Computed values

Fe3CoPtNi7 (Pmmm) by r2SCAN meta-GGA → cell volume V (Z = 1) 136.3 Å³, volume per atom 11.36 Å³
Ni<sub>3</sub>In<sub>4</sub>Ga (#166) by r2SCAN meta-GGA → unit cell volume (hexagonal axes) 418.8 Å³, number of formula units Z 3, volume per atom 17.45 Å³